{"formula": "P2O5", "sg": "P21/m", "xc": "r2SCAN+rVV10", "ΔHf [eV/atom]": -2.13, "measured": "P2O5 (phase not stated): formation enthalpy -2.177 eV/atom (298 K, phosphorus reference state is red)"}
{"formula": "D023-ZrGa3", "xc": "r2SCAN", "absorption cross section per unit volume of a small sphere in water from 400 to 700 nm [μm²/μm³]": 8.0, "absorption cross section per unit volume of a small sphere in water from 700 to 1350 nm [μm²/μm³]": 3.8}
{"formula": "C14H28Cu2O20", "sg": "P-1", "case": "(010) surface plane, terminated by HO (out of H2O) over H (out of H2O) and H", "xc": "r2SCAN+rVV10", "ESS − EV (filled surface states) [eV]": 0.16, "surface LUMO depth below the bulk conduction band minimum [eV]": 0.10, "scalar surface stress ½ Tr f (positive if tensile) [N/m]": 0.6}
{"formula": "CsTl2NbSe4", "sg": "I-42m", "xc": "PBEsol", "remark": "doubtful", "me* [m_e]": 1.00}
{"formula": "VO2F", "sg": "Cc", "xc": "HSE06", "computed minimum direct band gap [eV]": 3.23, "computed Eg (with SOC) [eV]": 3.17}
{"formula": "Zr3Ga5", "sg": "Cmcm", "xc": "r2SCAN", "a-axis plasma energy [eV]": 2.9, "plasma frequency along the b axis [eV]": 3.0, "Drude plasma energy ħω_p in the c direction [eV]": 3.5}
{"formula": "Ca(OH)2", "sg": "P21/c", "case": "holes", "xc": "HSE06 + spin-orbit coupling", "thermopower at 600 K for a doping level of 1e+18 cm⁻³ [μV/K]": 798, "thermopower at 600 K for a doping level of 1e+19 cm⁻³ [μV/K]": 599, "thermopower at 600 K for a doping level of 1e+20 cm⁻³ [μV/K]": 401, "thermopower at 600 K for a doping level of 1e+21 cm⁻³ [μV/K]": 206}
{"formula": "Hf2Bi", "sg": "I4/mmm", "xc": "r2SCAN", "electric field gradient Vzz at Hf [×10²¹ V/m²]": -7.73, "quadrupole asymmetry parameter for hafnium": 0.00, "Hf quadrupolar coupling constant CQ (absolute value) [MHz]": 630, "highest-frequency Hf NQR line [MHz]": 135, "electric field gradient Vzz at Bi [×10²¹ V/m²]": 24.2, "quadrupole asymmetry parameter for bismuth": 0.00}
{"formula": "cubic MgS (100) on top of orthorhombic Ca2Si (001)", "xc": "r2SCAN+rVV10", "work per unit area to separate the interface into two free surfaces [J/m²]": 0.775, "shortest distance across the interface [Å]": 2.73, "interface dipole barrier [eV]": 0.403}
{"formula": "Mg2Sb", "sg": "C2/m", "case": "121Sb Mössbauer spectrum", "xc": "r2SCAN", "isomer shift (IS) at the Sb site relative to InSb [mm/s]": 0.28, "antimony nuclear quadrupole coupling e²Qq [mm/s]": 1.83, "electric field gradient Vzz at Sb [×10²¹ V/m²]": -4.17, "quadrupole asymmetry parameter for antimony": 0.79}
{"formula": "BaSr2Si3O9", "sg": "P-1", "xc": "r2SCAN", "root-mean-square displacement of barium atoms along a at 298 K [Å]": 0.113, "Ba rms displacement from equilibrium along b, ⟨u_b²⟩^(1/2), at 298 K [Å]": 0.129, "rms displacement of Ba along c at 298 K [Å]": 0.083, "root-mean-square displacement of strontium atoms along a at 298 K [Å]": 0.090, "Sr rms displacement from equilibrium along b, ⟨u_b²⟩^(1/2), at 298 K [Å]": 0.091, "rms displacement of Sr along c at 298 K [Å]": 0.087}
{"formula": "Ti4C2SbP", "sg": "P-6m2", "xc": "r2SCAN", "computed bandgap energy [eV]": 0.00}